[r2SCAN+U] spinel CdCr₂O₄: vibrational entropy at 50 K = 6.3 J/(mol K), vibrational entropy at 100 K = 25.2 J/(mol K), vibrational entropy at 200 K = 72.1 J/(mol K), vibrational entropy at 298 K = 117.6 J/(mol K), vibrational entropy at 600 K = 221.2 J/(mol K), vibrational entropy at 1000 K = 305.2 J/(mol K)